* W<sub>3</sub>VNb<sub>2</sub> [P4/mmm]: PBEsol K<sub>0</sub> 253 GPa
* VGaSc<sub>2</sub>O<sub>6</sub> [R3]: r2SCAN+U K<sub>0</sub> 198 GPa